barium gadolinium uranium oxide Ba2GdUO6 (space group Fm-3m, #225)
functional: r2SCAN+U
remark: the magnetic order is undecided
net moment: 8.0 μB/formula unit

Ta2SeS3 (space group P-6m2)
functional: r2SCAN+rVV10
net moment: 1.41 μB/formula unit

sodium palladium chloride Na2PdCl6 (space group R-3, #148)
functional: r²SCAN
net moment: 0.00 μB/formula unit

RbLiRhF6 (space group P312)
functional: HSE06
net moment: 1.00 μB/formula unit

lanthanum iron aluminum oxide La2FeAlO6 (space group R-3, #148)
functional: revPBE
remark: not the ground state
net moment: 5.0 μB/formula unit

thallium gold uranium telluride Tl2Au2UTe4 (space group C2/m, #12)
functional: r2SCAN+rVV10
net moment: 0.00 μB/formula unit

SnGeI4 (space group P21, #4)
functional: HSE06+D3
net moment: 0.00 μB/formula unit

TlLu(SO4)2 (space group C2/m, #12)
functional: r2SCAN+rVV10
net moment: 0.00 μB/formula unit

CsBTeS (space group C2/m, #12)
functional: r2SCAN+rVV10
net moment: 0.00 μB/formula unit

potassium lithium cobalt hydride K2LiCoH6 (space group Pnnm, #58)
functional: r2SCAN+rVV10
net moment: 0.00 μB/formula unit

BaZnSb2O5 (space group P4mm, #99)
functional: r²SCAN
net moment: 0.00 μB/formula unit

RuNiCo2 intermetallic (space group P4/mmm, #123)
functional: WC
remark: another spin order may be lower
net moment: 3.59 μB/formula unit

Ta4C3Se2 (space group P-3m1, #164)
functional: r2SCAN+D4
net moment: 0.00 μB/formula unit

manganese selenide Mn7Se8 (space group C2/m, #12)
functional: PBEsol
net moment: 3.88 μB/formula unit

CoCu2Al4 intermetallic (space group R-3m, #166)
functional: AM05
remark: another spin order may be lower
net moment: 0.61 μB/formula unit

LiAl(PO4)(OH) (space group P-1)
functional: r²SCAN
net moment: 0.00 μB/formula unit